DFT results

With PET-MAD-S 1.6 (machine-learned potential), we obtain for In5As4Sb (space group R3m) (-0.75% uniaxial strain along [11-20]) a min. optical phonon freq. at Γ (imag. as negative) of 28.30 cm-1.
Calculations on Hg5S4Te (space group I-4) with r²SCAN yield a min. optical phonon freq. at Γ (imag. as negative) of 21.08 cm-1.
With PBEsol, we obtain for Ga3AlN3As (space group #6) (under biaxial strain of +2.4% in the (001) plane) a min. optical phonon freq. at Γ (imag. as negative) of 66.26 cm-1.
With r²SCAN, we obtain for PtPd2 (space group #164) (under biaxial strain of +2% in the (0001) plane) a min. optical phonon freq. at Γ (imag. as negative) of 82.69 cm-1.